DFT results

According to r2SCAN, SrAuZn2Al in Imm2 has a volume of the conventional unit cell of 207.8 Å³ and a number of formula units Z of 2.
At the PBEsol level, Cu4SiGeS6 in P1 shows a volume of the conventional unit cell of 210.3 Å³, a number of formula units Z of 1 and a volume per atom of 17.52 Å³.
At the MACE-MPA-0 (machine-learned potential) level, Sr2HfNbO6 in P4/mmm shows a volume of the conventional unit cell (Z = 1) of 139.3 Å³ and a volume per atom of 13.93 Å³.
At the r2SCAN level, RhMo2O6 in P42/mnm shows a volume of the conventional unit cell of 195.5 Å³, a number of formula units Z of 2 and a volume per atom of 10.86 Å³.
According to r2SCAN, Li2ZnTi3O8 in P213 has a volume of the conventional unit cell (56 atoms) of 581.5 Å³.
At the r²SCAN+D4 level, CuTe in R-3m shows a volume of the conventional unit cell (hexagonal axes, Z = 12) of 562.6 Å³ and a volume per atom of 23.44 Å³.
At the r²SCAN+D3(BJ) level, Cd2Al2Se3Te2 in P-3m1 shows a volume of the conventional unit cell of 244.0 Å³ and a number of atoms in the cell of 9.
According to PET-OMat-S (machine-learned potential), W3AlC2 in P63/mmc has a volume of the conventional unit cell (Z = 2) of 150.2 Å³ and a volume per atom of 12.52 Å³.
According to BEEF-vdW, VS2 in P42/mnm has a volume of the conventional unit cell of 106.0 Å³, a number of atoms in the cell of 6 and a volume per atom of 17.67 Å³.
At the PBEsol level, Pb3SSe2 in Immm shows a volume of the conventional unit cell (Z = 2) of 329.2 Å³.
At the PET-OMat-S (machine-learned potential) level, LaPdNiSb2 in P4/nmm shows a volume of the conventional unit cell of 216.3 Å³ and a number of atoms in the cell of 10.
According to PET-OMat-S (machine-learned potential), TiCo6Ge6 in P6/mmm has a volume of the conventional unit cell of 168.7 Å³ and a number of atoms in the cell of 13.